Formula & Space group & Theory & Result \\
\hline
SrHgF$_{4}$ & #63 & GGA-PBEsol & unit-cell volume 435.8 Å³; number of formula units Z 4 \\
Co$_{3}$N & #187 & PET-OMat-S (machine-learned potential) & unit cell volume (Z = 1) 38.37 Å³ \\
Ge$_{2}$S$_{3}$Se & #156 & LDA & volume of the conventional unit cell 115.6 Å³; number of atoms in the cell 6 \\
Pr3Cu4Sn4 & Immm & r²SCAN & unit-cell volume 487.5 Å³; number of formula units Z 2; volume per atom 22.16 Å³ \\
orthorhombic MoGe$_{2}$ & - & r²SCAN & cell volume V (12 atoms) 188.5 Å³ \\
Li$_{4}$(OH)$_{3}$Cl & #11 & r²SCAN & cell volume V (Z = 2) 241.6 Å³ \\
Ga$_{3}$Al$_{2}$As$_{4}$Sb & #160 & PET-MAD-S 1.6 (machine-learned potential) & cell volume (hexagonal axes) 723.5 Å³; number of atoms in the cell 30 \\
In$_{2}$AlSb$_{3}$ & #6 & GGA-PBEsol & cell volume 392.8 Å³; number of atoms in the cell 12; volume per atom 32.74 Å³ \\
NiGaO$_{3}$ & #2 & r²SCAN+U & unit cell volume 94.40 Å³; number of formula units Z 2 \\
ScNbNi$_{2}$Ge$_{2}$ & #160 & r²SCAN & cell volume (hexagonal axes) 286.0 Å³; number of atoms in the cell 18 \\
V2SSe3 & Pmn21 & r²SCAN+rVV10 & unit cell volume 241.1 Å³; number of atoms in the cell 12; volume per atom 20.09 Å³ \\
1T-IrTe$_{2}$ & - & r²SCAN+rVV10 & unit cell volume 73.23 Å³; number of formula units Z 1 \\